Calculated properties

Task: estimate the optB86b-vdW result for LaCu2 [P6/mmm, hexagonal].
Answer: unit cell volume (3 atoms) 61.08 Å³ and volume per atom 20.36 Å³